| formula | space group | case | method | frequency at which the normalised accumulated lattice thermal conductivity for 100 nm crystallites reaches 50% [cm-1] | frequency at which the normalised accumulated lattice thermal conductivity for 100 nm crystallites reaches 90% [cm-1] |
|---|---|---|---|---|---|
| Fe6O7F5 | #5 | at 600 K | r2SCAN+U | 88 | 262 |
| FeCo2B | #62 | at 300 K | r²SCAN | 122 | 219 |
| Y3ScS6 | #11 | at 600 K | r²SCAN | 62 | 155 |
| LaHBr2 | #194 | at 300 K | r2SCAN+rVV10 | 59 | 131 |
| CaScAlSiO6 | #5 | at 600 K | r²SCAN | 96 | 325 |
| Na4Ga3Si3O12Br sodalite | - | at 600 K | r²SCAN | 42 | 115 |
| spinel HgAl2S4 | - | at 300 K | r²SCAN | 133 | 242 |
| Be2TeSe | #122 | at 300 K | r²SCAN | 101 | 158 |